Computed values

[DFT-r2SCAN] Mg2Ag7In2 [Imm2]: energy of formation = -0.07 eV/atom
[DFT-PBEsol] Rb2BaSn2Se4 [C2/m]: energy of formation = -1.05 eV/atom
[vdW-DF3-opt2] Nb4C3Cl2 [P-3m1, #164]: energy of formation = -0.93 eV/atom
[r2SCAN+U+rVV10] MnPdO4 [C2/m, #12]: energy of formation = -1.12 eV/atom